triclinic Zn(IO3)2·2H2O (space group P-1) | r2SCAN+rVV10 | average volume per atom: 11 Å³ per atom
Nb4InC2P (space group P-6m2) | DFT (r2SCAN) | C 2p orbital occupancy per atom: 3.2 | normalized first moment of the occupied C 2p projected density of states about EF: -4.73 eV | P 3p orbital occupancy per atom: 3.6 | normalized first moment of the occupied P 3p projected density of states about EF: -4.28 eV